DFT results

Within r²SCAN + SOC, trigonal W2MoTe4Se2 in P3m1 is found to have a SOC-induced conduction-band spin splitting of 19 meV.